Formula, Space group, Method, Unit cell volume [Å³], Number of formula units Z
CaTl2I4, C2/m, SevenNet-l3i5 (machine-learned potential), 606.2, 2